Simulation summary

| compound | space group | method | result |
|---|---|---|---|
| Cu2InGaSe4 | I-42m | GGA-PBEsol | cell volume V (16 atoms) 363.6 Å³ |
| Li2RaSiSe4 | I-42m | GGA-PBEsol | volume of the unit cell (Z = 2) 405.7 Å³ |
| SrIrZn | Imma | r²SCAN | conventional cell volume (Z = 4) 233.6 Å³ |
| cubic CrMn₂Ni | Fm3̄m | PET-OMat-S (machine-learned potential) | conventional cell volume 197.0 Å³; number of formula units Z 4 |